r2SCAN+rVV10 gives Cd14SiTe16 (I-42m) a cell volume V of 2125 Å³ and a number of formula units Z of 2. rev-vdW-DF2 gives GaTe (R3m, No. 160) a cell volume V (hexagonal axes) of 367.8 Å³ and a number of formula units Z of 6.